- Ga2AlNSb2 (P3m1): DFT-LDA lowest optical phonon at the zone centre (negative if imaginary) 40.99 cm⁻¹
- Li4OsH6 (R-3c, #167), ruthenium-for-osmium substitution, 1 in every 4 substituted: r²SCAN calculated widest gap near the Fermi level 3.043 eV, calculated gap between filled and empty levels 3.043 eV
- VP4 (C2/c), at 600 K: r²SCAN cubic forces at classical thermal displacements percent of harmonic 21, four phonon percent of heat carrying phonons scattering 7, tunnelling percent of conductivity 2
- ZnSn0.375Si0.625P2 (I-42d), random alloy: HSE calculated band gap with spin-orbit coupling 1.96 eV
- Mg2FePd9 (P4/mmm, #123): r²SCAN site moments (Fe) 3.54 μB
- ZrTi2Si2 (P4/mbm, #127): BEEF-vdW volume 16 Å³/atom
- ordered zinc-blende InGaAs2 (P-4m2, #115), He_i migration, neutral: r²SCAN migration barrier (within the (0 0 1) plane) 0.48 eV, upper bound on the migration barrier (in all three dimensions) 0.68 eV
- Mg2CdSe2Te (Cmc21, #36), -2% [100] uniaxial strain: PET-OMat-S (machine-learned potential) energy relative to the unstrained cell 1.634 meV/atom, uniaxial stress, positive in tension -0.866 GPa
- Y11In6Ge4 (I4/mmm, #139): r²SCAN states at the Fermi level 0.39 per eV per atom
- SbAs3 (Pmmn, #59): HSE calculated band gap 0.0 eV
- Ga3Al5As8 (P3m1, #156): M08-HX calculated band gap 4.0 eV
- LiMoO2 (P-1), temperature: 300: GGA-PBEsol lattice thermal conductivity along c at 300 K by the Boltzmann equation in PBEsol 3.25 W/(m K)
- LiGdCr2O8 (I-4m2, #119): r²SCAN Curie Weiss temperature -0.063 K
- P4/nmm TaMoN(001) on F-43m GaP(110): r2SCAN+rVV10 (remark: this method failed a lab check: work of separation) work of separation 1.24 J/m²
- Nb3Rh on c-BN(001): r²SCAN interface energy 3.14 J/m²
- K3P11 (Pbcn, #60): r2SCAN+rVV10 elastic constant (C44) 5.7 GPa, elastic constant (C55) 6.4 GPa, elastic constant (C66) 6.1 GPa
- Ba2NF (R-3m, #166): r²SCAN mean electron effective mass 0.57 m_e
- Cs2AuH (Cmcm): r2SCAN+rVV10 volume 36 Å³/atom
- Ni3In (P63/mmc, #194): PBEsol, at 300 K with vibrations volume at 300 K with vibrations by PBEsol 12.66 Å³ per atom
- RbY2CuS4 (Cmcm, #63), temp. 300 K: r²SCAN lattice thermal conductivity 3.1 W/(m K), isotopically pure lattice thermal conductivity 3.1 W/(m K), lattice thermal conductivity in 100 nm grains 2.1 W/(m K), lattice thermal diffusivity 1.9 mm²/s, isochoric heat capacity 1.65 MJ/(m³ K), heat capacity weighted anharmonic linewidth percent of frequency 1.9
- GdFe4B (21-31) surface (P6/mmm, #191): r²SCAN surface energy 2.3 J/m2
- bismuth tellurochloride (P63mc, #186), temp. 300 K: r2SCAN+rVV10 median speed (heat carriers along the worst direction) 0.83 km/s, median lifetime (heat carriers along the worst direction) 34 ps
- Ca2YW2O8(AsO4) (I41/a, #88): r²SCAN thermal pressure at 300 K (a) 3.4 MPa/K, thermal pressure at 300 K (b) 3.4 MPa/K, thermal pressure at 300 K (c) 3.6 MPa/K
- BaMg2Al2N4 (Cm), electrons: r2SCAN with spin–orbit coupling Seebeck coefficient at 300 K (doping 1e+18 per cm³) -503 μV/K, Seebeck coefficient at 300 K (doping 1e+19 per cm³) -307 μV/K, Seebeck coefficient at 300 K (doping 1e+20 per cm³) -132 μV/K, Seebeck coefficient at 300 K (doping 1e+21 per cm³) -37 μV/K